Calculated properties

r²SCAN run on FeNi8Pt2 intermetallic (space group #12) finished: calculated Eg = 0.00 eV
GW (G0W0@HSE06) run on KLiMgTe2 (space group I-4m2) finished: calculated Eg = 3.86 eV
HSE06 run on cesium lead niobium sulfide CsPbNbS4 (space group #11) finished: calculated Eg = 3.00 eV
DD-PBE0 run on cadmium niobium oxide Cd2Nb2O7 (space group #12) finished: calculated Eg = 5.53 eV